Simulation summary

LiUI4Br2 [C2/m]
functional: r2SCAN+rVV10
distance to the convex hull: 12 meV/atom
atomization energy per atom: 3.23 eV atom⁻¹
calculated density: 5.04 g/cm^3
formation energy with SOC: -1.198 eV atom⁻¹

B2 Mg1 O6 Pt1 [R-3]
functional: DFT-r2SCAN
distance to the convex hull: 1 meV/atom
atomization energy per atom: 5.81 eV atom⁻¹
calculated density: 6.07 g/cm^3
formation energy with SOC: -2.136 eV atom⁻¹